First-principles data

r²SCAN run on melilite-type Sm2Be2GeO7 finished: one-dimensional rms displacement of Sm atoms at 298 K = 0.063 angstrom, one-dimensional rms displacement of Be atoms at 298 K = 0.071 angstrom, one-dimensional rms displacement of Ge atoms at 298 K = 0.056 angstrom, one-dimensional rms displacement of O atoms at 298 K = 0.074 angstrom
r2SCAN+rVV10 run on InAl2As3 (Cc) finished: one-dimensional rms displacement of In atoms at 298 K = 0.103 angstrom, one-dimensional rms displacement of Al atoms at 298 K = 0.096 angstrom, one-dimensional rms displacement of As atoms at 298 K = 0.092 angstrom
r²SCAN run on ZrPtSi (Pnma) finished: one-dimensional rms displacement of Zr atoms at 298 K = 0.059 angstrom, one-dimensional rms displacement of Pt atoms at 298 K = 0.062 angstrom, one-dimensional rms displacement of Si atoms at 298 K = 0.064 angstrom
r2SCAN+U run on Ni2Sc2O7 (Fd-3m) finished: one-dimensional rms displacement of Ni atoms at 298 K = 0.046 angstrom, one-dimensional rms displacement of Sc atoms at 298 K = 0.073 angstrom, one-dimensional rms displacement of O atoms at 298 K = 0.064 angstrom
r²SCAN run on tetragonal Al2S3 finished: one-dimensional rms displacement of Al atoms at 298 K = 0.087 angstrom, one-dimensional rms displacement of S atoms at 298 K = 0.080 angstrom
r²SCAN run on Dy3CuGeS7 (P63) finished: one-dimensional rms displacement of Dy atoms at 298 K = 0.089 angstrom, one-dimensional rms displacement of Cu atoms at 298 K = 0.109 angstrom, one-dimensional rms displacement of Ge atoms at 298 K = 0.081 angstrom, one-dimensional rms displacement of S atoms at 298 K = 0.088 angstrom
r²SCAN run on Zn3Ta2O8 (C2/c) finished: one-dimensional rms displacement of Zn atoms at 298 K = 0.091 angstrom, one-dimensional rms displacement of Ta atoms at 298 K = 0.072 angstrom, one-dimensional rms displacement of O atoms at 298 K = 0.089 angstrom
r²SCAN run on NaTi2(PO4)3 (R-3c) finished: one-dimensional rms displacement of Na atoms at 298 K = 0.141 angstrom, one-dimensional rms displacement of Ti atoms at 298 K = 0.066 angstrom, one-dimensional rms displacement of P atoms at 298 K = 0.067 angstrom, one-dimensional rms displacement of O atoms at 298 K = 0.105 angstrom